Computed values

| Formula | Symmetry | Method | Unit cell volume (9 atoms) [Å³] |
|---|---|---|---|
| hexagonal MoGe2 (molybdenum digermanide) | #180 | LDA | 130.7 |